Computed values

LiRhO2 (space group Fd-3m) | DFT (r2SCAN) | strongest infrared line 473 cm-1 | strongest infrared line's intensity 987 km/mol | total infrared intensity 2735 km/mol | highest polar longitudinal frequency 621 cm-1
Zr2Pt2AlBi (space group I-42d) | DFT (r2SCAN) | strongest infrared line 171 cm-1 | strongest infrared line's intensity 334 km/mol | total infrared intensity 1174 km/mol | highest polar longitudinal frequency 293 cm-1